According to r2SCAN, In3O4 (Immm) has a net magnetic moment of 0.00 μB per formula unit.

At the TM level, Sr2Fe2OS2Cl2 (I4/mmm) (remark: another spin order may be lower) shows a net magnetic moment of 7.96 μB per formula unit.

At the HSE06 level, GdOF (Pnma) shows a net magnetic moment of 0.00 μB per formula unit.

At the HSE06+D3 level, BaYAgTe3 (Cmcm) shows a net magnetic moment of 0.00 μB per formula unit.